With r2SCAN+rVV10, we obtain for C12H14Cl4N4O2Pt in P-1 an average Bader volume of Pt of 19.7 Å3, an average Bader volume of C of 9.0 Å3, an average Bader volume of O of 17.8 Å3, an average Bader volume of N of 14.5 Å3, an average Bader volume of H of 4.3 Å3 and an average Bader volume of Cl of 29.2 Å3.

With r²SCAN, we obtain for orthorhombic NiCoPdS4 in Imma an average Bader volume of Ni of 9.4 Å3, an average Bader volume of Co of 9.1 Å3, an average Bader volume of Pd of 18.9 Å3 and an average Bader volume of S of 18.1 Å3.

With r²SCAN, we obtain for triclinic La8Cu3O16 in P1 an average Bader volume of La of 17.7 Å3, an average Bader volume of Cu of 7.7 Å3 and an average Bader volume of O of 12.7 Å3.

With r2SCAN+U, we obtain for VO2 in Pnma an average Bader volume of V of 8.0 Å3 and an average Bader volume of O of 16.5 Å3.

Calculations on tetragonal MoNi5Cu2 in I4/mmm with r²SCAN yield an average Bader volume of Mo of 12.6 Å3, an average Bader volume of Ni of 11.0 Å3 and an average Bader volume of Cu of 11.2 Å3.

Calculations on tetragonal Li4Pd2TlGe in P-4m2 with r²SCAN yield an average Bader volume of Li of 3.5 Å3, an average Bader volume of Pd of 26.4 Å3, an average Bader volume of Tl of 30.9 Å3 and an average Bader volume of Ge of 22.9 Å3.

With r²SCAN, we obtain for rhombohedral SrCaMg2In4 in R-3m an average Bader volume of Sr of 22.9 Å3, an average Bader volume of Ca of 15.2 Å3, an average Bader volume of Mg of 9.1 Å3 and an average Bader volume of In of 42.5 Å3.

Calculations on RbY3F10 in P63mc with r²SCAN yield an average Bader volume of Rb of 23.9 Å3, an average Bader volume of Y of 11.7 Å3 and an average Bader volume of F of 13.6 Å3.

Calculations on tetragonal K2OsO2Br4 in I4/mmm with r2SCAN+rVV10 yield an average Bader volume of K of 21.1 Å3, an average Bader volume of Os of 13.0 Å3, an average Bader volume of O of 18.3 Å3 and an average Bader volume of Br of 35.0 Å3.

With r2SCAN+rVV10, we obtain for rhombohedral TlYIn2I6 in R3 an average Bader volume of Tl of 33.1 Å3, an average Bader volume of Y of 16.1 Å3, an average Bader volume of In of 33.8 Å3 and an average Bader volume of I of 52.2 Å3.

With r²SCAN, we obtain for orthorhombic Sc2MgRh in Immm an average Bader volume of Sc of 14.0 Å3, an average Bader volume of Mg of 8.4 Å3 and an average Bader volume of Rh of 38.9 Å3.

With r2SCAN+rVV10, we obtain for monoclinic CuMnTe4 in P2/m an average Bader volume of Cu of 14.3 Å3, an average Bader volume of Mn of 12.8 Å3 and an average Bader volume of Te of 32.4 Å3.

With r²SCAN, we obtain for Sr8PtAg2 in C2/m an average Bader volume of Sr of 35.1 Å3, an average Bader volume of Pt of 65.0 Å3 and an average Bader volume of Ag of 66.1 Å3.

Calculations on cubic Tl3SbSe3 in P2_13 with r2SCAN+rVV10 yield an average Bader volume of Tl of 29.8 Å3, an average Bader volume of Sb of 26.6 Å3 and an average Bader volume of Se of 31.7 Å3.

Calculations on tetragonal Sc5Co2Ni in I4/mcm with r²SCAN yield an average Bader volume of Sc of 13.0 Å3, an average Bader volume of Co of 23.6 Å3 and an average Bader volume of Ni of 33.4 Å3.

Calculations on tetragonal RbK2PaF8 in I-4m2 with r²SCAN yield an average Bader volume of Rb of 24.1 Å3, an average Bader volume of K of 19.4 Å3, an average Bader volume of Pa of 14.9 Å3 and an average Bader volume of F of 15.8 Å3.

With r²SCAN, we obtain for hexagonal La3Rh2Ga3 in P-62m an average Bader volume of La of 23.8 Å3, an average Bader volume of Rh of 24.3 Å3 and an average Bader volume of Ga of 26.2 Å3.

With r²SCAN, we obtain for monoclinic K2CeCdO4 in P2/m an average Bader volume of K of 18.4 Å3, an average Bader volume of Ce of 15.9 Å3, an average Bader volume of Cd of 15.6 Å3 and an average Bader volume of O of 15.2 Å3.

Calculations on tetragonal Sr4BiTe2Br in I4/mmm with r2SCAN+rVV10 yield an average Bader volume of Sr of 21.2 Å3, an average Bader volume of Bi of 59.0 Å3, an average Bader volume of Te of 54.0 Å3 and an average Bader volume of Br of 42.4 Å3.

Calculations on monoclinic SrInAl in C2/m with r²SCAN yield an average Bader volume of Sr of 21.1 Å3, an average Bader volume of In of 35.0 Å3 and an average Bader volume of Al of 26.2 Å3.

Calculations on RbLiMgPo2 in I-4m2 with r2SCAN+rVV10 yield an average Bader volume of Rb of 31.2 Å3, an average Bader volume of Li of 4.0 Å3, an average Bader volume of Mg of 7.9 Å3 and an average Bader volume of Po of 62.4 Å3.

Calculations on tetragonal Pr6Fe13Ag in I4/mcm with r²SCAN yield an average Bader volume of Pr of 25.8 Å3, an average Bader volume of Fe of 15.0 Å3 and an average Bader volume of Ag of 34.5 Å3.

Calculations on tetragonal Y2ZrGa9 in P4/mmm with r²SCAN yield an average Bader volume of Y of 15.0 Å3, an average Bader volume of Zr of 15.3 Å3 and an average Bader volume of Ga of 19.5 Å3.

Calculations on Sc3Al in P63/mmc with r²SCAN yield an average Bader volume of Sc of 15.6 Å3 and an average Bader volume of Al of 36.8 Å3.

With r²SCAN, we obtain for monoclinic Ni2Pd3Pt2 in C2/m an average Bader volume of Ni of 10.5 Å3, an average Bader volume of Pd of 14.4 Å3 and an average Bader volume of Pt of 17.1 Å3.

Calculations on orthorhombic Pd2IrSe2 in Ibam with r²SCAN yield an average Bader volume of Pd of 16.7 Å3, an average Bader volume of Ir of 16.6 Å3 and an average Bader volume of Se of 18.1 Å3.

Calculations on orthorhombic RbLaMgSe3 in Cmcm with r2SCAN+rVV10 yield an average Bader volume of Rb of 29.7 Å3, an average Bader volume of La of 22.1 Å3, an average Bader volume of Mg of 6.6 Å3 and an average Bader volume of Se of 44.1 Å3.

Calculations on CaAuAl in P-62m with r²SCAN yield an average Bader volume of Ca of 13.6 Å3, an average Bader volume of Au of 35.3 Å3 and an average Bader volume of Al of 15.0 Å3.

With r²SCAN, we obtain for rhombohedral PuAl3 in R-3m an average Bader volume of Pu of 22.7 Å3 and an average Bader volume of Al of 18.1 Å3.

With r²SCAN, we obtain for cubic CaAu4As in F-43m an average Bader volume of Ca of 13.4 Å3, an average Bader volume of Au of 20.8 Å3 and an average Bader volume of As of 24.4 Å3.

Calculations on orthorhombic Y2FeSn6 in Cmmm with r²SCAN yield an average Bader volume of Y of 17.4 Å3, an average Bader volume of Fe of 14.8 Å3 and an average Bader volume of Sn of 29.0 Å3.

Calculations on triclinic Na2CuHgBr6 in P1 with r2SCAN+U+rVV10 yield an average Bader volume of Na of 9.7 Å3, an average Bader volume of Cu of 12.7 Å3, an average Bader volume of Hg of 22.8 Å3 and an average Bader volume of Br of 37.2 Å3.